* Pt2Al3 (P-3m1): OFR2 unit cell volume (Z = 1) 79.15 Å³
* NZn$_{2}$Zr$_{4}$ (Fd-3m): r2SCAN meta-GGA unit cell volume 1926 Å³, number of atoms in the cell 112, volume per atom 17.20 Å³
* CCo$_{6}$Zr$_{2}$ (Fm-3m): r2SCAN meta-GGA volume of the unit cell (Z = 4) 417.6 Å³
* Cs$_{2}$S$_{3}$SeSn$_{2}$Sr (Cm): DFT (PBEsol) volume of the unit cell (18 atoms) 572.1 Å³